Compound  Symmetry  Case  Method  Result
Sr3Sc4O9  R3  -  r2SCAN+U ΔSCF, scaled to measurement  estimated position of the lowest-energy 4f–5d absorption of trivalent cerium 2.76 eV
CeMnAsO  P4/nmm  at 300 K  r²SCAN  median v_g (heat carriers, highest-κ direction) 1.8 km/s; median relaxation time τ of the heat carriers in the direction of maximum thermal conductivity 12 ps